Formula  Space group  Functional  Result
SrPt2  Fd-3m  r2SCAN  cell volume V (24 atoms) 478.3 Å³
Ti-Ir-Ga compound Ti3Ir2Ga  P4/mmm, #123  r2SCAN  volume of the conventional unit cell (Z = 1) 92.22 Å³
CuF7OSn  P-1, #2  r2SCAN+rVV10  unit cell volume (Z = 8) 975.2 Å³
BiCl  P-3m1  r2SCAN+rVV10  volume of the unit cell 399.1 Å³; number of atoms in the cell 12